Computed values

| Formula | Space group | Functional | Result |
|---|---|---|---|
| RbNaFe2O4 | Pc | DFT-PBE | unit cell volume 265.9 Å³; number of atoms in the cell 16 |
| Co3CuIn2 | P3m1 | SevenNet-0 (machine-learned potential) | unit cell volume (Z = 1) 89.18 Å³; volume per atom 14.86 Å³ |